Calculations on the orthorhombic Ag₂BaSnSe₄ (010)/rhombohedral KYS₂ (0001) heterojunction with r2SCAN+rVV10 with HSE06 band edges yield a hole barrier from Ag₂BaSnSe₄ into KYS₂ of -0.65 eV and an electron barrier from KYS₂ into Ag₂BaSnSe₄ of -3.02 eV. Calculations on the orthorhombic LaYO₃ (110)/hexagonal AlN (10-10) heterojunction with r2SCAN+rVV10 with HSE06 band edges yield a hole barrier from LaYO₃ into AlN of -0.45 eV and an electron barrier from AlN into LaYO₃ of 0.26 eV.